DFT results

monoclinic TaNpNa2N4 in P2/m by r2SCAN meta-GGA => cohesive energy 5.30 eV/atom, density 8.17 g/cm³, formation energy with spin-orbit coupling -1.108 eV/atom
monoclinic LaSr5N4 in C2/m by r2SCAN meta-GGA => cohesive energy 3.99 eV/atom, density 4.37 g/cm³
rhombohedral Sr3Ba in R-3m by r2SCAN meta-GGA => cohesive energy 1.85 eV/atom, density 2.88 g/cm³
La6CAs2 in P21/c by r2SCAN+rVV10 => cohesive energy 5.22 eV/atom, density 6.37 g/cm³